DFT (r2SCAN) run on YBa2O3Br (P4/nmm, No. 129) finished: E(VB) − E(VB−1) = 0.00 eV
r²SCAN+rVV10 run on HgCaSrP2 (Cmc21, No. 36) finished: E(VB) − E(VB−1) = 0.13 eV
DFT (r2SCAN) run on Mg3As2 (R-3c, No. 167) finished: E(VB) − E(VB−1) = 0.41 eV
r²SCAN+rVV10 run on C34H20N2O8 (P-1) finished: E(VB) − E(VB−1) = 1.39 eV
r²SCAN+rVV10 run on La2BaSe4 (Cmcm, No. 63) finished: E(VB) − E(VB−1) = 0.05 eV
r²SCAN+rVV10 run on C14H10Li2O6 (P21/c, No. 14) finished: E(VB) − E(VB−1) = 0.00 eV
r²SCAN+rVV10 run on K2RbSeF (P4/mmm, No. 123) finished: E(VB) − E(VB−1) = 0.00 eV
r²SCAN+rVV10 run on SnLi2Br6 (R-3, No. 148) finished: E(VB) − E(VB−1) = 0.00 eV
DFT (r2SCAN) run on BeNa2Se2 (Ibam, No. 72) finished: E(VB) − E(VB−1) = 0.16 eV
DFT (r2SCAN) run on Ta4Ca5O15 (P-3c1, No. 165) finished: E(VB) − E(VB−1) = 0.00 eV
DFT (r2SCAN) run on LaBaON (R3m, No. 160) finished: E(VB) − E(VB−1) = 0.10 eV
DFT (r2SCAN) run on BeNa2GeO4 (P21/c, No. 14) finished: E(VB) − E(VB−1) = 0.00 eV
DFT (r2SCAN) run on Ba2CaH6 (P-3m1) finished: E(VB) − E(VB−1) = 1.10 eV
DFT (r2SCAN) run on AlPrO3 (Pm-3m, No. 221) finished: E(VB) − E(VB−1) = 0.00 eV
r²SCAN+rVV10 run on C10H4Br4N2 (P-1, No. 2) finished: E(VB) − E(VB−1) = 0.05 eV
r²SCAN+rVV10 run on NbKFr2Te4 (I-42m, No. 121) finished: E(VB) − E(VB−1) = 0.00 eV
DFT (r2SCAN) run on Cs2ZnFeC6N6 (Fm-3m, No. 225) finished: E(VB) − E(VB−1) = 0.00 eV
r²SCAN+rVV10 run on ScAuBaTe3 (Pnma, No. 62) finished: E(VB) − E(VB−1) = 0.10 eV
r²SCAN+rVV10 run on RaLiP (Pnma, No. 62) finished: E(VB) − E(VB−1) = 0.00 eV
r²SCAN+rVV10 run on InAgFr2Cl6 (Fm-3m, No. 225) finished: E(VB) − E(VB−1) = 0.00 eV
DFT (r2SCAN) run on La2OS2 (Pnma, No. 62) finished: E(VB) − E(VB−1) = 0.01 eV
DFT (r2SCAN) run on Fr3Rb2IO6 (C2/m) finished: E(VB) − E(VB−1) = 0.01 eV
DFT (r2SCAN) run on SnF3 (Fm-3m, No. 225) finished: E(VB) − E(VB−1) = 2.77 eV
r²SCAN+rVV10 run on alpha-V2O5 (Pmmn) finished: E(VB) − E(VB−1) = 0.00 eV
r²SCAN+rVV10 run on C4H18B2P2 (P21/c, No. 14) finished: E(VB) − E(VB−1) = 0.00 eV
r²SCAN+rVV10 run on Ba2GeSe4 (Ama2) finished: E(VB) − E(VB−1) = 0.00 eV
r²SCAN+rVV10 run on C12H32S2Si4 (P-1, No. 2) finished: E(VB) − E(VB−1) = 0.57 eV
DFT (r2SCAN) run on Sn2CdMgRb4 (C2/m, No. 12) finished: E(VB) − E(VB−1) = 0.33 eV
DFT (r2SCAN) run on YLF (YLiF4) finished: E(VB) − E(VB−1) = 0.00 eV
r²SCAN+rVV10 run on C17H16N2S3 (P-1, No. 2) finished: E(VB) − E(VB−1) = 0.07 eV
DFT (r2SCAN) run on BaTiO3 (P63/mmc) finished: E(VB) − E(VB−1) = 0.00 eV
DFT (r2SCAN) run on LaBa2KF8 (I-4m2, No. 119) finished: E(VB) − E(VB−1) = 0.00 eV